First-principles data

Heusler LuCu₂In in Fm3̄m; r2SCAN+rVV10; volume of the unit cell (Z = 4): 270.7 Å³
InAlPSb in P3m1; DFT (PBEsol); volume of the unit cell: 108.9 Å³; number of formula units Z: 1
niobium; DFT (r2SCAN); volume of the unit cell (2 atoms): 35.99 Å³; volume per atom: 17.99 Å³
TlPdCl₃ in Cmcm; r2SCAN+rVV10; volume of the unit cell: 469.2 Å³; number of formula units Z: 4; volume per atom: 23.46 Å³
gallium antimonide; DFT (LDA); volume of the unit cell (Z = 4): 222.2 Å³
ScFe₂SiC in Cmcm; SevenNet-l3i5 (machine-learned potential); volume of the unit cell: 245.8 Å³; number of formula units Z: 4
CdI2-type magnesium iodide; r2SCAN-L; volume of the unit cell (Z = 1): 106.9 Å³; volume per atom: 35.65 Å³
Ta₆IrRh in Pm3̄; HISS+SOC; volume of the unit cell: 134.4 Å³; number of formula units Z: 1; volume per atom: 16.79 Å³
η-AuSn₄ in Ccce; MS2; volume of the unit cell (20 atoms): 512.0 Å³; volume per atom: 25.60 Å³
ZrSnS4 in P21/m; HSE06+D3; volume of the unit cell: 281.7 Å³; number of atoms in the cell: 12
Sr₂Ni₃ZnGa₄ in P4̄m2; DFT (r2SCAN); volume of the unit cell: 181.9 Å³; number of formula units Z: 1
Mg₅Pt₆Tl in P4/mmm; DFT (PBEsol); volume of the unit cell (12 atoms): 190.7 Å³
Ta₁₀VMo in I4/mmm; SOGGA; volume of the unit cell: 408.8 Å³; number of formula units Z: 2
Sc₂S₂O₆ClF in Pm; SevenNet-0 (machine-learned potential); volume of the unit cell (12 atoms): 197.7 Å³; volume per atom: 16.47 Å³
Rb₂KCu₃As₂ in R3̄m; DFT (r2SCAN); volume of the unit cell (hexagonal axes): 639.4 Å³; number of formula units Z: 3; volume per atom: 26.64 Å³
NiZn₂Al in P6₃/mmc; optB86b-vdW; volume of the unit cell (Z = 2): 110.5 Å³
Sr2TiN2F2 in I4/mmm; DFT (PBEsol); volume of the unit cell: 204.1 Å³; number of formula units Z: 2
silver gallium telluride in I4̄2d; PET-MAD-S 1.6 (machine-learned potential); volume of the unit cell: 492.4 Å³; number of atoms in the cell: 16; volume per atom: 30.78 Å³
SnGeO4 in Cmmm; SevenNet-0+D3(BJ) (machine-learned potential); volume of the unit cell: 131.7 Å³; number of formula units Z: 2; volume per atom: 10.97 Å³
ZnSn₃O₄ in P4mm; optB88-vdW; volume of the unit cell: 145.2 Å³; number of atoms in the cell: 8; volume per atom: 18.16 Å³
TaNbCo₃Cu in R3m; DFT (PBEsol); volume of the unit cell (hexagonal axes): 224.0 Å³; number of atoms in the cell: 18
Sc₈InAl₂ in Immm; DFT (r2SCAN); volume of the unit cell: 499.8 Å³; number of formula units Z: 2; volume per atom: 22.72 Å³
Gd₂Mn₃Ru in Ama2; PBE+U; volume of the unit cell (24 atoms): 432.7 Å³; volume per atom: 18.03 Å³
MoPt2Ni3Si6 in P4mm; optB88-vdW; volume of the unit cell (Z = 1): 162.7 Å³